Simulation summary

| Formula | Symmetry | Theory | Resistivity × MFP, worst axis [×10⁻¹⁶ Ω m²] |
|---|---|---|---|
| Ga2Ni2Y | P4/nmm | DFT-r2SCAN | 20.2 |